Calculated properties

The point defect S_Cd in CdS5Zn4 (space group P3m1, no. 156) (site 1a at 0 0 0, in the growth that favours it most) was studied in r²SCAN with HSE06 band edges (remark: further charges may be stable), where its formation energy with Fermi level in mid gap equals 1.61 eV. Within r²SCAN with HSE06 band edges, the point defect Zr_Y in N2S3Y4 (space group Pnnm, no. 58) (site 4g at 0.21 0.44 0, in the growth that favours it most) (remark: further charges may be stable) is found to have a formation energy with Fermi level in mid gap of -0.03 eV. Within r²SCAN with HSE06 band edges, Ga vacancy in luzonite Ga3AlAs4 (space group P-43m) (in the growth that favours it most) (remark: further charges may be stable) is found to have a formation energy with Fermi level in mid gap of 2.38 eV. Within r²SCAN with HSE06 band edges, the point defect Mg_La in orthorhombic InLaO3 (in the growth that favours it most) is found to have a formation energy with Fermi level in mid gap of 1.24 eV.